1. Hf$_{2}$Cr$_{2}$C$_{3}$ (space group C2/m): r2SCAN formation enthalpy -0.56 eV per atom
2. Ti2AuAg3 (space group P4mm), on the lattice of Sc2AuAg3: PBEsol+DMFT calculated energy band gap 0.00 eV
3. BiNiO(AsO$_{4}$) (space group P-1), (001)-oriented surface: r²SCAN+U surface formation energy 0.70 J m-2
4. Ca$_{3}$InO (space group Pm-3m): r2SCAN N(E) within ~0.4 eV of E$_{F}$ 0.512 states/eV per atom
5. ZrTa2TiSi2 (space group Cm): PBEsol N(E) within ~0.2 eV of E$_{F}$ 0.593 states/eV per atom, arithmetic mean of the Voigt and Reuss shear moduli 120.5 GPa, Hill-averaged Young's modulus 295.7 GPa, orientationally averaged ρλ figure of merit 13.46 10⁻¹⁶ Ω m², Poisson's ratio (Hill) 0.227, longitudinal sound velocity v$_{l}$ (polycrystalline) 6.005 km/s
6. L12 TiIr$_{3}$, -1% biaxial strain parallel to (111): r2SCAN cell parameter a 3.831 Å, calculated density 18.44 g/cm³, avg. NN distance r$_{NN}$ 2.696 Å, minimum first-shell distance around Ir 2.696 Å, longest Ir bond length in the first coordination shell 2.722 Å, (111) out-of-plane strain 0.463 %; vs lab value: unstrained TiIr3 (L1_2, Pm-3m): a = 3.847 Å
7. CaZr$_{2}$TeO$_{8}$ (space group Cmmm), interstitial hydrogen atom (H$_{i}$): r²SCAN with HSE06 band edges (remark: further charges may be stable) E(+/-) - E$_{VBM}$ 3.13 eV, E$_{CBM}$ - E(+/-) 0.80 eV
8. Sc$_{5}$Pd$_{6}$Cu (space group Immm): r2SCAN ε$_{2}$ at 0.5 eV excluding the intraband (Drude) term 99, ε$_{2}$ at 0.75 eV excluding the intraband (Drude) term 48, ε$_{2}$ at 1 eV excluding the intraband (Drude) term 21, ε$_{2}$ at 1.25 eV excluding the intraband (Drude) term 12, ε$_{2}$ at 1.5 eV excluding the intraband (Drude) term 7.9, ε$_{2}$ at 2 eV excluding the intraband (Drude) term 6.3
9. Cu3Si (space group Pmmn), (010) surface, ending in half a plane of Cu over CuSi: r2SCAN average surface stress (f$_{xx}$ + f$_{yy}$)/2 (positive in tension) 1.0 N/m
10. Cs$_{3}$CuHf$_{2}$Te$_{10}$ (space group P-1): r²SCAN+rVV10 shifted to the HSE06 gap calculated absorption onset energy minus bandgap 0.07 eV, energy at which direct absorption first reaches 10 per micrometre 1.90 eV, direct absorption coefficient at 589 nm 16 per μm, ideal solar cell efficiency η (thickness L = 0.5 μm, direct absorption) 25.3 %
11. YMnNiC2 (space group I-4m2): r2SCAN main component V$_{zz}$ of the EFG tensor at Ni 2.53 ×10²¹ V/m², asymmetry parameter η of the Ni EFG tensor 0.00, size of the Ni NMR quadrupolar coupling C$_{Q}$ 9.91 MHz, highest nuclear quadrupole resonance frequency of nickel 4.96 MHz, main component V$_{zz}$ of the EFG tensor at C -1.07 ×10²¹ V/m², asymmetry parameter η of the C EFG tensor 0.04
12. Zr$_{2}$ZnGa$_{9}$ (space group P4/mmm): r2SCAN ratio of absorption cross-section to particle volume for a small sphere suspended in water at wavelengths of 400 to 700 nm 8.5 μm²/μm³, ratio of absorption cross-section to particle volume for a small sphere suspended in water at wavelengths of 700 to 1350 nm 2.6 μm²/μm³
13. CoAg$_{4}$Cu$_{3}$ (space group P3m1), -0.75% biaxial strain parallel to (10-10): PBEsol+DMFT highest long-lived on-site d-electron moment in the paramagnetic (PM) phase 1.630 Bohr magnetons, largest instantaneous d-shell magnetic moment 1.848 Bohr magnetons
14. Ti$_{6}$O (space group P-31m): r2SCAN B$_{0}$ 142 GPa
15. CsCl$_{2}$F (space group P4/mmm): r²SCAN+rVV10 electron mass m* in the basal (ab) plane 5.4 m0, electron effective mass along [001] 0.20 m0
16. Mg$_{8}$RhSn$_{2}$ (space group Immm): r2SCAN elastic modulus c$_{11}$ 91.5 GPa, elastic modulus c$_{12}$ 49.5 GPa, elastic modulus c$_{13}$ 30.3 GPa, elastic modulus c$_{22}$ 61.1 GPa, elastic modulus c$_{23}$ 33.4 GPa, elastic modulus c$_{33}$ 71.3 GPa
17. Ce2HfO6 (space group P-3m1): MACE-MPA-0 (machine-learned potential) average volume per atom 12.7 Å³/atom
18. wadeite-type Rb$_{2}$HfSi$_{3}$O$_{9}$: r2SCAN cohesive energy per atom with spin-orbit coupling (SOC) 6.22 eV per atom
19. DyAgSn (space group P6$_{3}$mc): r2SCAN formation enthalpy -0.67 eV per atom
20. monoclinic MgNiFe4O8 (space group No. 12), evaluated at temperature T = 300 K: r²SCAN+U intragrain lattice thermal conductivity along a for a grain size of 100 nm 10 W/m·K, lattice thermal conductivity κ$_{L}$ of an individual 100 nm crystallite along the b axis 12 W/m·K, κ$_{L}$ along c in a single 100 nm grain 10 W/m·K
21. Ba2TiTe4 (space group P21/m): r²SCAN+rVV10 calculated minimum direct band gap with spin-orbit coupling 1.40 eV
22. Pt$_{2}$S$_{3}$Se (space group Cm): WC (remark: doubtful: it includes the strain energy of another functional's geometry) formation enthalpy -0.40 eV per atom
23. Fe$_{2}$Ni$_{7}$ (space group P-62m): r²SCAN with spin–orbit coupling spin contribution to the magnetization 1.25 T
24. a-Si$_{0.5}$Y$_{0.35}$Al$_{0.15}$O$_{1.52}$N$_{0.15}$: a learned potential mass density (ρ) 3.542 g/cm³, number density 75.370 atoms/nm³, mean coordination of the cations 4.940